Computed values

MnFe4 (R-3m) was studied in r2SCAN, where its D_calc equals 7.33 g/cc, its ΔE vs. competing phases equals 169 meV per atom, its cohesive energy (E_coh) equals 4.21 eV per atom and its density of states at the Fermi level equals 0.82 per eV per atom.
KNaO (C2/m) was studied in r2SCAN, where its D_calc equals 2.43 g/cc and its cohesive energy (E_coh) equals 2.80 eV per atom.
Within r2SCAN, LaPt2Be2C (I4/mmm) is found to have a D_calc of 10.43 g/cc, a cohesive energy (E_coh) of 5.75 eV per atom and a density of states at the Fermi level of 0.281 per eV per atom.
Within r2SCAN, LaRh3Pt2 (P6/mmm) is found to have a D_calc of 12.97 g/cc, a ΔE vs. competing phases of 24 meV per atom, a cohesive energy (E_coh) of 5.84 eV per atom and a density of states at the Fermi level of 0.74 per eV per atom.
Within r2SCAN, NiAlSi (I4/mmm) is found to have a D_calc of 4.55 g/cc, a cohesive energy (E_coh) of 4.70 eV per atom and a density of states at the Fermi level of 0.234 per eV per atom.
LuSCl (P21/c) was studied in r2SCAN, where its D_calc equals 5.77 g/cc, its ΔE vs. competing phases equals 46 meV per atom and its cohesive energy (E_coh) equals 5.26 eV per atom.
Within r2SCAN, Dy2CoCrO6 (P21/c) is found to have a D_calc of 8.37 g/cc.
Cs2ZnGeCl6 (R3m) was studied in r2SCAN+rVV10, where its D_calc equals 3.84 g/cc and its cohesive energy (E_coh) equals 3.22 eV per atom.
NaIn2 (P63/mmc) was studied in r2SCAN, where its D_calc equals 5.28 g/cc, its ΔE vs. competing phases equals -28 meV per atom, its cohesive energy (E_coh) equals 2.19 eV per atom and its density of states at the Fermi level equals 0.35 per eV per atom.
NaPF6 (R-3) was studied in r2SCAN+rVV10, where its D_calc equals 2.31 g/cc, its ΔE vs. competing phases equals 31 meV per atom and its cohesive energy (E_coh) equals 4.21 eV per atom. In the lab, NaPF6 (cubic, Fm-3m) shows a density of 2.505 g/cm³.
Within r2SCAN, Na2BeNF (P63/mmc) is found to have a D_calc of 2.78 g/cc and a cohesive energy (E_coh) of 3.87 eV per atom.
Within r2SCAN, LiLa2IrO6 (P21/c) is found to have a D_calc of 7.72 g/cc, a ΔE vs. competing phases of -39 meV per atom and a cohesive energy (E_coh) of 5.94 eV per atom.
K2PdBi2 (Cmcm) was studied in PBE, where its D_calc equals 5.22 g/cc, its ΔE vs. competing phases equals 72 meV per atom, its cohesive energy (E_coh) equals 2.42 eV per atom and its density of states at the Fermi level equals 0.46 per eV per atom.
Within PBE, VMoCo2 (Fm-3m) is found to have a D_calc of 8.50 g/cc, a ΔE vs. competing phases of 229 meV per atom, a cohesive energy (E_coh) of 5.35 eV per atom and a density of states at the Fermi level of 1.01 per eV per atom.
rhombohedral GeTe was studied in PBE, where its D_calc equals 5.90 g/cc, its ΔE vs. competing phases equals -83 meV per atom and its cohesive energy (E_coh) equals 3.17 eV per atom. As measured, it has a density of 6.14 g/cm³ and a cohesive energy of 589 kJ/mol (heats of formation).
Within r2SCAN+rVV10, P (I4/mmm) is found to have a D_calc of 3.18 g/cc, a ΔE vs. competing phases of 239 meV per atom, a cohesive energy (E_coh) of 3.31 eV per atom and a density of states at the Fermi level of 0.45 per eV per atom. Measurements on P (phase not stated) find a cohesive energy of 75.6 kcal/mol. Measurements on P (white (cubic), I-43m) find a density of 1.82 g/cm³.